Cr2F12Zn (R-3); r²SCAN+U; density: 3.54 g/cm³; energy above competing phases: 7 meV/atom
AlO4Ta (I4_1md); r²SCAN+rVV10; density: 7.35 g/cm³; energy above competing phases: 45 meV/atom; cohesive energy: 7.13 eV/atom [experiment: AlO4Ta (alumotantite, Pbcn): density = 7.47 g/cm³]
Cl3Fe (C2/m); r²SCAN+rVV10; density: 2.91 g/cm³; energy above competing phases: 40 meV/atom; cohesive energy: 3.33 eV/atom [experiment: Cl3Fe (R-3): density = 2.9 g/cm³ (given as specific gravity), cohesive energy = 1180.8 kJ/mol (standard enthalpy of atomisation at 298 K)]
HgO2Tl2 (Pnnm); rev-vdW-DF2; density: 9.47 g/cm³
Zr3S4 (Pm-3m); r²SCAN+rVV10; density: 4.86 g/cm³; cohesive energy: 6.07 eV/atom; states at Fermi level: 0.525 per eV per atom
AgF8W (P2_1); r²SCAN+U; density: 4.46 g/cm³
CuNi4O5 (I4/m); r²SCAN+U; density: 6.77 g/cm³
antifluorite Ca2Si; DFT-PBEsol; density: 2.011 g/cm³; mean distance to the nearest neighbour: 3.073 Å; lattice constant a: 7.097 Å; mean distance from the Ca site to its 4 nearest neighbours: 3.073 Å [experiment: Ca2Si (PbCl2 type, Pnma): density = 2.17 g/cm³]
IrTe (P6_3/mmc), non-spin-polarized; r²SCAN+rVV10; density: 13.22 g/cm³; cohesive energy: 4.92 eV/atom; states at Fermi level: 0.451 per eV per atom
RbCr2H6F (Cmc21); DFT-r2SCAN; density: 2.52 g/cm³; cohesive energy: 2.76 eV/atom
AlH6La (R-3m); DFT-r2SCAN; density: 3.69 g/cm³; energy above competing phases: -52 meV/atom; cohesive energy: 3.12 eV/atom
Br5KTi (R32); r²SCAN+rVV10; density: 3.72 g/cm³; energy above competing phases: 41 meV/atom; cohesive energy: 3.40 eV/atom